DFT results

We ran r2SCAN+rVV10 on La2AgGaSe5 [Cmc21] (at 300 K) and found that its cubic force at classical thermal amplitudes (% of harmonic) is 19, its percent of heat-carrying phonon scattering due to four-phonon processes is 19 and its percentage of κ_lat carried by phonon coherences is 25.

When CeTaV2O6 [R3] is calculated with r2SCAN+U, the local magnetic moment on Ce is 0.94 μ_B.

We ran r²SCAN on Bi2CdGeO6 [P21/c] and found that its formation energy is -1.49 eV/atom.

When IrSb₂ [P2₁/c] is calculated with HSE06 with spin–orbit coupling, the σ/τ at zero doping and T = 600 K is 0.0073 ×10¹⁸ per Ω m s and the σ/τ at zero doping and T = 900 K is 0.17 ×10¹⁸ per Ω m s.

We ran r²SCAN on SrAgZn [P-6m2] and found that its real part of the dielectric function at 633 nm is -11 and its dielectric loss factor ε″ at 633 nm wavelength is 9.9.

We ran r²SCAN on Sr2Cu4GeSb3 [P-4m2] and found that its bulk elastic modulus is 70 GPa.

We ran r2SCAN+U on CaZnCo₂F₈ [Cmmm] and found that its magnetic moment per atom is 0.00 μ_B/atom.

When the Zn-Al pair (Zn_Ga–Al_Ga) in IGZO [P2/m] (long-range-ordered alloy) is calculated with PBE0, the pairing energy for Al_Ga[0] + Zn_Ga[0] ⇌ (Al_Ga-Zn_Ga)[0] (isolated defects minus complex) is 0.12 eV and the pairing energy for Al_Ga[0] + Zn_Ga[-1] ⇌ (Al_Ga-Zn_Ga)[-1] (isolated defects minus complex) is 0.04 eV.

When TiPt₃S₆Te₂ [P3m1] is calculated with rVV10, the formation energy is -0.26 eV/atom.

When C₂₉H₃₂N₄O₄ [I-4] is calculated with HSE, the calculated bandgap energy is 4.15 eV.

When LaMg₂Al₁₀ [Fmmm] is calculated with r²SCAN, the real part of the dielectric function at 633 nm is -34 and the dielectric loss factor ε″ at 633 nm wavelength is 28.

When TiPt₂Al₄ [R-3m] (under biaxial strain of -1.5% in the (11-20) plane) is calculated with SevenNet-l3i5 (machine-learned potential), the energy difference ΔE with respect to the unstrained lattice is 4.452 meV per atom and the average in-plane stress (σ_xx + σ_yy)/2 (tensile > 0) is -3.077 GPa.

When Gd(NH₃)Br₃ [P-1] is calculated with r2SCAN+rVV10, the E_hull is 11 meV per atom, the cohesion energy is 3.86 eV/atom and the density ρ is 4.06 g/cm^3.

We ran r2SCAN+rVV10 on RbTl3U2Te6 [C2/m] and found that its rubidium 4p occupation number per atom is 6.0, its mean energy of the filled rubidium 4p states measured from the valence band edge is -10.96 eV, its thallium 6s occupation number per atom is 1.9, its mean energy of the filled thallium 6s states measured from the valence band edge is -4.86 eV, its thallium 6p occupation number per atom is 1.1 and its uranium 6d occupation number per atom is 2.4.

We ran optB88-vdW on Ca₂Pt₃CuAs₄ [C222] and found that its D(E) averaged from about 0.4 eV below to about 0.4 eV above E_F is 0.353 states/eV per atom.

We ran r²SCAN on Ca4IrPd [C2/c] and found that its ħω_p is 2.70 eV, its v_F,rms is 4.34 ×10⁵ m/s, its bulk resistivity × electron mean free path is 31.0 ×10⁻¹⁶ Ω m², its ħω_p,min is 2.12 eV, its maximum plasma energy ħω_p is 3.52 eV and its best-axis ρλ is 19.9 ×10⁻¹⁶ Ω m².